Simulation summary

formula  space group  theory  remark  result
NiGeO₂  No. 14  r2SCAN+U  -  volume of the unit cell (16 atoms) 216.6 Å³
AgS₄  No. 5  PBE  -  cell volume (Z = 4) 589.0 Å³
Mg2CdO3  P-3m1  r²SCAN  -  unit cell volume (Z = 1) 63.24 Å³
MgAgZn₄Al₆  No. 12  HSE06  -  volume of the unit cell 398.3 Å³; number of atoms in the cell 24
TaRu₅CoAl₅  No. 119  PBEsol  -  cell volume V (Z = 2) 319.5 Å³
Lu₃ScC₂F₄  No. 8  PBEsol  doubtful: two programs disagree under PBEsol  unit cell volume (20 atoms) 312.0 Å³
TcTe₂O₆  No. 113  r²SCAN  -  unit cell volume 268.0 Å³; number of formula units Z 2
PbCdSSe  No. 123  r²SCAN  -  unit cell volume 100.2 Å³; number of formula units Z 1